ilmenite KSbO3 by DFT (r2SCAN) → cell volume (hexagonal axes) 462.0 Å³, number of formula units Z 6, volume per atom 15.40 Å³
rhombohedral CuAlTe2 in R3m by DFT (PBEsol) → cell volume (hexagonal axes) 323.1 Å³, number of atoms in the cell 12
ZrTa3C4 in Pm-3m by DFT (r2SCAN) → cell volume (Z = 1) 92.16 Å³
trigonal In36ReTe18Se17 in P3m1 by r2SCAN+rVV10 → cell volume 2287 Å³, number of formula units Z 1
CoSn(BO3)2 in R-3 by r2SCAN+U → cell volume (hexagonal axes, 30 atoms) 289.5 Å³
trigonal Sr2LaFe3O9 in P-3m1 by CHGNet 0.3.0 (machine-learned potential) → cell volume 180.9 Å³, number of atoms in the cell 15, volume per atom 12.06 Å³
tetragonal CsRbPdHgI6 in P4/nmm by MACE-MPA-0 (machine-learned potential) → cell volume 911.1 Å³, number of atoms in the cell 20
rhombohedral Cs3K2LiBi2 in R-3m by rev-vdW-DF2 → cell volume (hexagonal axes) 1076 Å³, number of formula units Z 3